Calculated properties

[r2SCAN+rVV10] Sr₅N₂Se₂ (C2/m): average vibrational frequency of the strontium atoms = 121 1/cm, average vibrational frequency of the nitrogen atoms = 313 1/cm, average vibrational frequency of the selenium atoms = 125 1/cm
[r2SCAN+rVV10] CdInPS (R3m): average vibrational frequency of the cadmium atoms = 97 1/cm, average vibrational frequency of the indium atoms = 123 1/cm, average vibrational frequency of the phosphorus atoms = 295 1/cm, average vibrational frequency of the sulfur atoms = 246 1/cm
[DFT (r2SCAN)] Ag2CdGeS4 (I-42m): average vibrational frequency of the silver atoms = 67 1/cm, average vibrational frequency of the cadmium atoms = 92 1/cm, average vibrational frequency of the germanium atoms = 203 1/cm, average vibrational frequency of the sulfur atoms = 252 1/cm
[DFT (r2SCAN)] Cd₂GeAs₄ (Pnma): average vibrational frequency of the cadmium atoms = 91 1/cm, average vibrational frequency of the germanium atoms = 188 1/cm, average vibrational frequency of the arsenic atoms = 167 1/cm
[DFT (r2SCAN)] Ti₄GeC₃ MAX phase: average vibrational frequency of the titanium atoms = 300 1/cm, average vibrational frequency of the germanium atoms = 146 1/cm, average vibrational frequency of the carbon atoms = 595 1/cm
[DFT (r2SCAN)] VCoAs (Pnma): phonon band center = 224 1/cm, Debye temp. (from avg. phonon frequency) = 429 K, largest gap in the phonon spectrum = 0 1/cm, zero-point energy (ZPE) = 41.6 meV per atom, specific heat c_v at 298 K = 0.366 J/(g K)
[r2SCAN+rVV10] Y3Au3Bi4 (I-43d): average vibrational frequency of the yttrium atoms = 113 1/cm, average vibrational frequency of the gold atoms = 86 1/cm, average vibrational frequency of the bismuth atoms = 90 1/cm
[r2SCAN+rVV10] AgAuS2 (C2/m): average vibrational frequency of the silver atoms = 78 1/cm, average vibrational frequency of the gold atoms = 111 1/cm, average vibrational frequency of the sulfur atoms = 262 1/cm